DFT results

| Compound | Symmetry | System | Functional | Result |
|---|---|---|---|---|
| Fe₂Ni₂SrO₇ | #139 | - | r2SCAN+U | energy above the hull (EAH) 90 meV per atom; DOS(E_F) 0.19 per eV per atom; Sommerfeld parameter γ from the bare DOS at E_F 5.4 mJ/(mol K²); mass per unit volume 5.57 g/cm³ |
| Mo₂TiScC₃ | #8 | - | DFT (r2SCAN) | energy above the hull (EAH) 117 meV per atom; cohesive energy 6.59 eV/atom; DOS(E_F) 0.36 per eV per atom; Sommerfeld parameter γ from the bare DOS at E_F 6.02 mJ/(mol K²); mass per unit volume 6.25 g/cm³ |
| TaGaAl2 | I4/mmm | - | DFT (r2SCAN) | energy above the hull (EAH) 0.0 meV per atom; cohesive energy 4.84 eV/atom; DOS(E_F) 0.13 per eV per atom; Sommerfeld parameter γ from the bare DOS at E_F 1.20 mJ/(mol K²); mass per unit volume 8.09 g/cm³; formation energy with SOC -0.345 eV/atom |
| Nb2GaC MAX phase | P63/mmc | -0.75% biaxial strain in the (0001) plane | PBEsol+DMFT | γ 4.272 mJ/(mol K²) |